DFT results

According to DFT-LDA, SrTaNiAs2 [I-4m2] has a volume of the conventional unit cell (10 atoms) of 194.3 Å³ and a volume per atom of 19.43 Å³.
According to GGA-PBEsol, MnFe4PdCo2 [Pmmm] has a volume of the conventional unit cell of 93.12 Å³ and a number of formula units Z of 1.
At the DFT-LDA level, Pb2TeSe [P4/mmm] shows a volume of the conventional unit cell of 119.3 Å³, a number of formula units Z of 1 and a volume per atom of 29.84 Å³.
At the r2SCAN meta-GGA level, Mg3BN3 [P4/mmm] shows a volume of the conventional unit cell (Z = 1) of 74.62 Å³.